{"compound": "thorium ruthenium phosphide (ThRu2P2)", "space_group": "#139", "method": "GGA-PBEsol", "volume of the unit cell (10 atoms) [Å³]": 159.9}
{"compound": "Mo-Ni-Au compound MoNiAu2", "space_group": "#99", "method": "DFT-LDA", "volume of the unit cell (Z = 1) [Å³]": 57.74}
{"compound": "tetragonal rubidium hexaiodotellurate", "space_group": "#128", "method": "r2SCAN+rVV10", "unit cell volume (Z = 2) [Å³]": 766.6}
{"compound": "Ge2N2O", "space_group": "#36", "method": "GGA-PBEsol", "conventional cell volume (Z = 4) [Å³]": 279.4}